r²SCAN+rVV10 predicts that La3SSe2 (Immm) has an energy above the convex hull of 9 meV per atom, a cohesive energy of 5.86 eV per atom, a total DOS at the Fermi energy of 0.58 per eV per atom, a γ_band of 8.28 mJ/(mol K²) and a density ρ of 6.19 g/cc. r2SCAN gives BPt5 (P21/c) an energy above the convex hull of 45 meV per atom, a cohesive energy of 5.88 eV per atom, a total DOS at the Fermi energy of 0.70 per eV per atom, a γ_band of 9.96 mJ/(mol K²), a density ρ of 19.19 g/cc and a ΔEf with SOC of -0.091 eV per atom. r2SCAN gives C4NiSr3 (C2/m) an energy above the convex hull of 25 meV per atom, a cohesive energy of 5.21 eV per atom, a total DOS at the Fermi energy of 0.36 per eV per atom, a γ_band of 6.72 mJ/(mol K²) and a density ρ of 4.25 g/cc. PBEsol+DMFT predicts that Fe3OsTa4 (P4/mmm) has a Sommerfeld parameter γ of 85.52 mJ/(mol K²).